Simulation summary

Compound, Symmetry, Method, Result
Mg2Sb2O7, C2/m, optB88-vdW, volume of the unit cell 311.1 Å³; number of formula units Z 2
PbHgSeTe, P3m1, DFT (PBEsol), volume of the unit cell 436.9 Å³; number of atoms in the cell 12
Ge2CO2, I-4m2, MACE-MPA-0+D3(BJ) (machine-learned potential), volume of the unit cell (Z = 2) 124.4 Å³; volume per atom 12.44 Å³
YbBr2, Pbcn, r²SCAN+rVV10, volume of the unit cell 380.6 Å³; number of atoms in the cell 12
Ru2YbSiP, I4mm, r2SCAN meta-GGA, volume of the unit cell (Z = 2) 159.5 Å³
Ba3Al2Sn2, Immm, r2SCAN meta-GGA, volume of the unit cell 504.1 Å³; number of formula units Z 2; volume per atom 36.01 Å³
La2CoN3, Immm, r2SCAN meta-GGA, volume of the unit cell (12 atoms) 177.3 Å³; volume per atom 14.78 Å³
Mn3InN, Pm-3m, DFT (PBE), volume of the unit cell (Z = 1) 58.30 Å³; volume per atom 11.66 Å³
TaZr2S5Se, P3m1, BEEF-vdW, volume of the unit cell (9 atoms) 213.5 Å³
Ni3Yb, R-3m, r2SCAN meta-GGA, volume of the unit cell (hexagonal axes) 498.6 Å³; number of formula units Z 9
BeB2, F-43m, HSE06 hybrid DFT, volume of the unit cell (Z = 4) 79.20 Å³
GaAg2Te2Br, I-4m2, HSE06 hybrid DFT, volume of the unit cell (Z = 2) 373.3 Å³
Cd4Mg2S4TeSe, Cm, HSE06 hybrid DFT, volume of the unit cell 639.5 Å³; number of atoms in the cell 24
InAg, P-6m2, DFT (PBE), volume of the unit cell 42.86 Å³; number of atoms in the cell 2; volume per atom 21.43 Å³
MnFe2Co2, R-3m, r2SCAN meta-GGA, volume of the unit cell (hexagonal axes) 176.8 Å³; number of atoms in the cell 15
AlIn2Zr, I-4m2, AM05, volume of the unit cell (Z = 2) 163.2 Å³